Computed values

Hg3BeTe4 in P-43m | AMSET without the carriers' screening of phonons (r2SCAN's bands fitted to HSE06's, with spin-orbit coupling) | share of polar phonons in the pure crystal's scattering of holes at 600 K 96 % | ratio of the best axis's peak power factor with holes at 600 K by AMSET to the worst axis's at that doping 1.0 | peak power factor with holes at 600 K by AMSET along the best axis 13.2 μW/(cm K²) | conductivity with 10¹⁹ holes per cm³ at 600 K by AMSET 32 S/cm | mobility with 10¹⁹ holes per cm³ at 600 K by AMSET 20 cm²/(V s)
K3SbSe3 in P213 | AMSET without the carriers' screening of phonons (r2SCAN's bands fitted to HSE06's, with spin-orbit coupling) | share of polar phonons in the pure crystal's scattering of holes at 600 K 96 % | ratio of the best axis's peak power factor with holes at 600 K by AMSET to the worst axis's at that doping 1.0 | peak power factor with holes at 600 K by AMSET along the best axis 0.6 μW/(cm K²) | conductivity with 10¹⁹ holes per cm³ at 600 K by AMSET 0.00 S/cm | mobility with 10¹⁹ holes per cm³ at 600 K by AMSET 0.0 cm²/(V s)